Simulation summary

## C15H14FNO4 in Pc
r2SCAN+rVV10 results
energy above hull (E_hull): 246 meV/atom
cohesive energy Ec: 5.03 eV per atom
density ρ: 1.54 g cm⁻³

## C4H10O2SSn in Pnma
r2SCAN+rVV10 results
energy above hull (E_hull): 127 meV/atom
cohesive energy Ec: 4.09 eV per atom
density ρ: 2.06 g cm⁻³
formation energy with SOC: -0.399 eV per atom